{"compound": "trigonal InCdBiCl6", "space_group": "P312", "method": "r2SCAN+SOC", "unit-cell volume [Å³]": 287.3, "number of formula units Z": 1}
{"compound": "monoclinic Zr2SnSSe5", "space_group": "Cm", "method": "BEEF-vdW", "unit-cell volume (Z = 2) [Å³]": 512.4}